DFT results

Tl2Ni3IrTe6 (P-3m1, No. 164)
functional: r2SCAN+rVV10
maximum directional plasma frequency ω_p,max: 2.68 eV
plasma frequency anisotropy (ω_p,max − ω_p,min): 0.46 eV

PtTaTe5 (Cmcm, No. 63)
functional: r2SCAN+rVV10
maximum directional plasma frequency ω_p,max: 4.22 eV
average in-plane plasma frequency: 3.69 eV

Pd2B (Pnnm, No. 58)
functional: r2SCAN+rVV10
maximum directional plasma frequency ω_p,max: 7.08 eV
plasma frequency anisotropy (ω_p,max − ω_p,min): 2.90 eV

LaCuSb2 (P4/nmm, No. 129)
functional: r2SCAN+rVV10
maximum directional plasma frequency ω_p,max: 5.84 eV
middle plasma frequency divided by the lowest: 3.9